DFT results

monoclinic TiW (No. 11) by r2SCAN meta-GGA → relative change in magnetic moment per unit volumetric strain, (dM/M)/(dV/V) 5.29, K 199 GPa
GdRh3Si2 (P6/mmm) by r2SCAN meta-GGA → relative change in magnetic moment per unit volumetric strain, (dM/M)/(dV/V) 0.08, K 186 GPa